Computed values

compound; symmetry; functional; remark; excess enthalpy over a mechanical mixture of Pm NbSnS3Se and Pm NbSnTe3Se [meV per atom]
NbSnTe2SSe; No. 6; LDA; doubtful: it includes the strain energy of another functional's geometry; 5.464